[DFT-r2SCAN] Al3Sc12Y in P4/mmm, No. 123: energy above hull = 70 meV/atom, cohesive energy = 4.10 eV/atom, states at Fermi level = 0.89 per eV per atom, unenhanced Sommerfeld coefficient = 33.6 mJ/(mol K²), density = 3.18 g/cm³
[DFT-r2SCAN] ZnZr2 in I4/mcm, No. 140: energy above hull = 5 meV/atom, cohesive energy = 4.49 eV/atom, states at Fermi level = 0.77 per eV per atom, unenhanced Sommerfeld coefficient = 5.43 mJ/(mol K²), density = 6.87 g/cm³
[DFT-r2SCAN] LaMgNi in P-62m: energy above hull = 12 meV/atom, cohesive energy = 3.65 eV/atom, states at Fermi level = 0.77 per eV per atom, unenhanced Sommerfeld coefficient = 5.43 mJ/(mol K²), density = 5.53 g/cm³
[DFT-r2SCAN] Ti3Ni2Au in P-3m1: energy above hull = 48 meV/atom, cohesive energy = 4.85 eV/atom, states at Fermi level = 0.60 per eV per atom, unenhanced Sommerfeld coefficient = 8.46 mJ/(mol K²), density = 8.85 g/cm³, formation energy with spin-orbit coupling = -0.410 eV/atom
[DFT-r2SCAN] ThCr2B6 in Immm: energy above hull = 0.0 meV/atom, cohesive energy = 6.12 eV/atom, states at Fermi level = 0.29 per eV per atom, unenhanced Sommerfeld coefficient = 6.12 mJ/(mol K²), density = 7.84 g/cm³, formation energy with spin-orbit coupling = -0.551 eV/atom
[DFT-r2SCAN] Al3InSc4 in Pmma, No. 51: energy above hull = 28 meV/atom, cohesive energy = 4.13 eV/atom, states at Fermi level = 0.45 per eV per atom, unenhanced Sommerfeld coefficient = 8.56 mJ/(mol K²), density = 3.89 g/cm³
[r2SCAN+rVV10] CaCu in R-3m: energy above hull = 13 meV/atom, cohesive energy = 3.24 eV/atom, states at Fermi level = 0.54 per eV per atom, unenhanced Sommerfeld coefficient = 2.54 mJ/(mol K²), density = 3.29 g/cm³ [lab value: CaCu (α, Pnma): density = 3.52 g/cm³ (X-ray diffraction)]
[DFT-r2SCAN] Ti6C3P in P21/m, No. 11: energy above hull = 103 meV/atom, cohesive energy = 6.36 eV/atom, states at Fermi level = 0.41 per eV per atom, unenhanced Sommerfeld coefficient = 9.7 mJ/(mol K²), density = 4.73 g/cm³
[DFT-r2SCAN] Pt2MgScBa in I-4m2, No. 119: energy above hull = 42 meV/atom, cohesive energy = 4.76 eV/atom, states at Fermi level = 0.44 per eV per atom, unenhanced Sommerfeld coefficient = 5.25 mJ/(mol K²), density = 8.44 g/cm³, formation energy with spin-orbit coupling = -0.909 eV/atom
[DFT-r2SCAN] SnPd6As in P4/mmm, No. 123: energy above hull = 105 meV/atom, cohesive energy = 4.17 eV/atom, states at Fermi level = 0.46 per eV per atom, unenhanced Sommerfeld coefficient = 8.64 mJ/(mol K²), density = 11.08 g/cm³, formation energy with spin-orbit coupling = -0.326 eV/atom
[DFT-r2SCAN] Mo3Ta in Cmmm, No. 65: energy above hull = 11 meV/atom, cohesive energy = 6.34 eV/atom, states at Fermi level = 0.47 per eV per atom, unenhanced Sommerfeld coefficient = 4.40 mJ/(mol K²), density = 12.06 g/cm³, formation energy with spin-orbit coupling = -0.133 eV/atom
[DFT-r2SCAN] La3Ta2P2N4 in I4/mmm: energy above hull = 50 meV/atom, cohesive energy = 6.43 eV/atom, states at Fermi level = 0.15 per eV per atom, unenhanced Sommerfeld coefficient = 4.0 mJ/(mol K²), density = 7.80 g/cm³, formation energy with spin-orbit coupling = -1.551 eV/atom
[DFT-r2SCAN] La2Zn5In in Cmcm: energy above hull = 22 meV/atom, cohesive energy = 2.64 eV/atom, states at Fermi level = 0.50 per eV per atom, unenhanced Sommerfeld coefficient = 9.44 mJ/(mol K²), density = 6.88 g/cm³
[DFT-r2SCAN] Pt9Ti2Zr in P4/mmm, No. 123: energy above hull = 12 meV/atom, cohesive energy = 6.49 eV/atom, states at Fermi level = 0.17 per eV per atom, unenhanced Sommerfeld coefficient = 4.7 mJ/(mol K²), density = 17.37 g/cm³, formation energy with spin-orbit coupling = -0.951 eV/atom
[DFT-r2SCAN] Ga4Ir3 in R-3m, No. 166: energy above hull = 42 meV/atom, cohesive energy = 5.12 eV/atom, states at Fermi level = 0.44 per eV per atom, unenhanced Sommerfeld coefficient = 7.28 mJ/(mol K²), density = 13.45 g/cm³, formation energy with spin-orbit coupling = -0.422 eV/atom
[DFT-r2SCAN] Rh5BaAs3 in Cmcm, No. 63: energy above hull = 14 meV/atom, cohesive energy = 4.89 eV/atom, states at Fermi level = 0.45 per eV per atom, unenhanced Sommerfeld coefficient = 9.54 mJ/(mol K²), density = 9.09 g/cm³
[DFT-r2SCAN] Cu4Pd7Cr in C2/m, No. 12: energy above hull = 58 meV/atom, cohesive energy = 4.06 eV/atom, states at Fermi level = 0.57 per eV per atom, unenhanced Sommerfeld coefficient = 16.2 mJ/(mol K²), density = 10.52 g/cm³
[DFT-r2SCAN] AuHgAg2F8 in P-1, No. 2: energy above hull = 59 meV/atom, cohesive energy = 2.71 eV/atom, states at Fermi level = 0.40 per eV per atom, unenhanced Sommerfeld coefficient = 11.3 mJ/(mol K²), density = 7.21 g/cm³, formation energy with spin-orbit coupling = -1.330 eV/atom
[DFT-r2SCAN] CuMgCa2Ba in P4/mmm, No. 123: energy above hull = 93 meV/atom, cohesive energy = 2.35 eV/atom, states at Fermi level = 0.72 per eV per atom, unenhanced Sommerfeld coefficient = 8.50 mJ/(mol K²), density = 2.95 g/cm³
[DFT-r2SCAN] SnNi4Ca2Sb3 in P-4m2, No. 115: energy above hull = 25 meV/atom, cohesive energy = 3.90 eV/atom, states at Fermi level = 0.50 per eV per atom, unenhanced Sommerfeld coefficient = 11.9 mJ/(mol K²), density = 6.78 g/cm³, formation energy with spin-orbit coupling = -0.526 eV/atom
[DFT-r2SCAN] Ca3Mg9Pd2 in Immm: energy above hull = 107 meV/atom, cohesive energy = 2.34 eV/atom, states at Fermi level = 0.51 per eV per atom, unenhanced Sommerfeld coefficient = 16.9 mJ/(mol K²), density = 2.71 g/cm³
[DFT-r2SCAN] La2Pt4Ge3Bi in P-4m2, No. 115: energy above hull = 91 meV/atom, cohesive energy = 5.35 eV/atom, states at Fermi level = 0.56 per eV per atom, unenhanced Sommerfeld coefficient = 13.2 mJ/(mol K²), density = 11.81 g/cm³, formation energy with spin-orbit coupling = -0.865 eV/atom
[DFT-r2SCAN] IrCoScSi2 in I-4m2, No. 119: energy above hull = 45 meV/atom, cohesive energy = 5.93 eV/atom, states at Fermi level = 0.43 per eV per atom, unenhanced Sommerfeld coefficient = 5.00 mJ/(mol K²), density = 8.02 g/cm³, formation energy with spin-orbit coupling = -0.880 eV/atom
[DFT-r2SCAN] GaAu6Ba2Si2 in R-3m, No. 166: energy above hull = 83 meV/atom, cohesive energy = 3.84 eV/atom, states at Fermi level = 0.35 per eV per atom, unenhanced Sommerfeld coefficient = 9.1 mJ/(mol K²), density = 9.53 g/cm³, formation energy with spin-orbit coupling = -0.501 eV/atom
[DFT-r2SCAN] Zr2TiNi3PdAs4 in Pm: energy above hull = 36 meV/atom, cohesive energy = 4.97 eV/atom, states at Fermi level = 0.16 per eV per atom, unenhanced Sommerfeld coefficient = 4.3 mJ/(mol K²), density = 7.66 g/cm³
[DFT-r2SCAN] SnPd2Sr in R-3m, No. 166: energy above hull = 11 meV/atom, cohesive energy = 4.05 eV/atom, states at Fermi level = 0.50 per eV per atom, unenhanced Sommerfeld coefficient = 4.76 mJ/(mol K²), density = 7.24 g/cm³, formation energy with spin-orbit coupling = -0.730 eV/atom
[DFT-r2SCAN] Zn2Pd8Ta in C2/m, No. 12: energy above hull = 65 meV/atom, cohesive energy = 4.39 eV/atom, states at Fermi level = 0.54 per eV per atom, unenhanced Sommerfeld coefficient = 14.0 mJ/(mol K²), density = 11.87 g/cm³, formation energy with spin-orbit coupling = -0.416 eV/atom
[DFT-r2SCAN] Zr6FeGe2 in P-62m: energy above hull = 68 meV/atom, cohesive energy = 5.68 eV/atom, states at Fermi level = 0.81 per eV per atom, unenhanced Sommerfeld coefficient = 17.28 mJ/(mol K²), density = 6.93 g/cm³
[DFT-r2SCAN] Ce2PdPtP2 in P-6m2: energy above hull = 1 meV/atom, cohesive energy = 5.53 eV/atom, states at Fermi level = 0.50 per eV per atom, unenhanced Sommerfeld coefficient = 7.08 mJ/(mol K²), density = 8.71 g/cm³, formation energy with spin-orbit coupling = -1.433 eV/atom
[DFT-r2SCAN] InMg2Y in F-43m, No. 216: energy above hull = 114 meV/atom, cohesive energy = 2.76 eV/atom, states at Fermi level = 0.27 per eV per atom, unenhanced Sommerfeld coefficient = 2.56 mJ/(mol K²), density = 4.37 g/cm³
[DFT-r2SCAN] PdFe4Ni4S8 in F-43m, No. 216: energy above hull = 7 meV/atom, cohesive energy = 4.32 eV/atom, states at Fermi level = 0.36 per eV per atom, unenhanced Sommerfeld coefficient = 14.6 mJ/(mol K²), density = 4.99 g/cm³
[DFT-r2SCAN] B19 IrW: energy above hull = 0.0 meV/atom, cohesive energy = 7.85 eV/atom, states at Fermi level = 0.59 per eV per atom, unenhanced Sommerfeld coefficient = 2.80 mJ/(mol K²), density = 20.99 g/cm³, formation energy with spin-orbit coupling = -0.298 eV/atom